First-principles data

With r²SCAN, we obtain for rhombohedral Na6OBr4 (R-3c, rhombohedral) an electron effective mass in the ab plane of 0.36 mₑ and an effective electron mass in the c direction of 0.35 mₑ.
Calculations on tetragonal CuBe2GaS4 (I-42m, tetragonal) with r²SCAN yield an electron effective mass in the ab plane of 0.65 mₑ and an effective electron mass in the c direction of 0.60 mₑ.
With r²SCAN, we obtain for monoclinic BiTiBO5 (C2/c, monoclinic) an effective mass of electrons at an angle of 2° to the crystallographic c axis of 0.81 mₑ, a CB effective mass m_e* at 2° from the a* direction of 12 mₑ and a m_e* along b of 18 mₑ.
With r2SCAN+rVV10, we obtain for orthorhombic C12H24Si3 (Fdd2, orthorhombic) an effective electron mass in the c direction of 1.7 mₑ, an electron effective mass along [100] of 9.4 mₑ and a m_e* along b of 19 mₑ.
Calculations on monoclinic CsRbRuO4 (P2_1/m, monoclinic) with r²SCAN yield an electron effective mass m_e* at 4° from a of 15 mₑ.
With r2SCAN+rVV10, we obtain for monoclinic C3H9Cl4SSb (C2/c, monoclinic) an electron effective mass along a direction 14° from [101] of 1.1 mₑ, a m_e* along b of 3.3 mₑ and an electron effective mass along a direction 18° from [10−1] of 5.4 mₑ.
Calculations on triclinic C24H28B2N16O2Sr (P-1, triclinic) with r2SCAN+rVV10 yield a m_e* (9° from c*) of 4.7 mₑ, an effective electron mass at 12° to the b* axis of 9.5 mₑ and an electron effective mass m_e* at 12° from a of 13 mₑ.
With r²SCAN, we obtain for tetragonal InPO4 (I4_1/amd, tetragonal) an electron effective mass in the ab plane of 0.39 mₑ and an effective electron mass in the c direction of 0.34 mₑ.